Calculated properties

r²SCAN predicts that tetragonal Ba$_{2}$ScO$_{3}$Cl (#129) has a hole conductivity effective mass (directional harmonic mean) of 2.246 m0.
rVV10 predicts that rhombohedral Se$_{7}$O$_{6}$F$_{30}$ (#148) (remark: doubtful) has a hole conductivity effective mass (directional harmonic mean) of 9.046 m0.
GGA-PBEsol gives Pb4SrTe5 (R-3m) (+1.6% biaxial strain in the (0001) plane, other dimensions held) a hole conductivity effective mass (directional harmonic mean) of 0.185 m0, a strain energy of 4.865 meV per atom and an avg. in-plane stress (+ = tension) of 1.404 GPa.
LDA predicts that orthorhombic NaK$_{2}$TlBr$_{4}$ (#65) has a hole conductivity effective mass (directional harmonic mean) of 1.766 m0 and a ΔE$_{mix}$ vs. Cmmm NaTl$_{3}$Br$_{4}$ and Cmmm NaK$_{3}$Br$_{4}$ of -5.515 meV per atom.